DFT results

VRu3Ir2 in Cmcm; r²SCAN; mean energy of a set of vacancies: 2.76 eV
Sc2ZrNi2CuSn3 in Imm2; r²SCAN; mean energy of a set of vacancies: 2.47 eV